r²SCAN predicts that TaIr (Pmma) has a ρλ along the worst axis of 13.0 ×10⁻¹⁶ Ω m².